Task: estimate the r2SCAN meta-GGA result for monoclinic SrS4O13 (C2/c, #15).
Answer: compression modulus 27 GPa